Computed values

When ErRuSi(101) (No. 62) (top layer Er, then ErSi) is calculated with r2SCAN, the directionally averaged tensile surface stress is 1.8 N/m. We ran r2SCAN on SmRu2Ge2(101) (No. 139) (top layer Ge, then Ru) and found that its directionally averaged tensile surface stress is 1.7 N/m. When the (010) surface of CsCdAuS2 (Cmme) (ending in half a plane of Cs over S) is calculated with r²SCAN+rVV10, the directionally averaged tensile surface stress is -0.1 N/m. When the (100) surface of Ca3Ni4In4 (I-43m) (ending in 2 In over 2 Ni) is calculated with r2SCAN, the directionally averaged tensile surface stress is 0.5 N/m. We ran r2SCAN on the (013) surface of Fe7Co (Immm) (ending in half a plane of Fe over Fe, Fe, Fe and Co) and found that its directionally averaged tensile surface stress is 2.2 N/m. When YbCu4Cd(100) (No. 216) (top layer half a layer of Cd, then 2 Cu) is calculated with r2SCAN, the directionally averaged tensile surface stress is 0.5 N/m. We ran r2SCAN on Mn2CoAl3(100) (No. 123) (top layer half a layer of Mn2Co, then 3 Al) and found that its directionally averaged tensile surface stress is 1.6 N/m. When the (102) surface of NbVO5 (P4/nmm) (ending in O (out of VO3) over O, half a plane of O, Nb, VO3, O, VO2 (out of VO3) and Nb) is calculated with r2SCAN, the directionally averaged tensile surface stress is 1.0 N/m. When Ba8Ni6N7(010) (No. 15) (top layer 2 Ba, then 2 N) is calculated with r2SCAN, the directionally averaged tensile surface stress is 0.6 N/m. We ran r2SCAN on CeNiGe2(010) (No. 63) (top layer Ge, then Ce) and found that its directionally averaged tensile surface stress is 1.2 N/m. We ran r2SCAN on Sc3CS2(010) (No. 71) (top layer Sc3CS2, then Sc3CS2) and found that its directionally averaged tensile surface stress is 2.2 N/m. We ran r2SCAN on Mn5Si3-type Ti5Si3(10-11) (top layer half a layer of Ti, then Si) and found that its directionally averaged tensile surface stress is 2.0 N/m.